DFT results

r²SCAN predicts that monoclinic Cu$_{2}$GeS$_{3}$ has a Fröhlich coupling constant α$_{h}$ of 0.24 and a Fröhlich coupling constant α$_{e}$ of 0.11.